DFT results

compound & functional & remark & harmonic heat capacity (500 K) [J/(g K)] & harmonic heat capacity (600 K) [J/(g K)] \\
\hline
a-Mo59Ta29Ni12 & DFT (r2SCAN) & a learned potential made the glass; some cells are partly ordered & 0.211 & 0.212 \\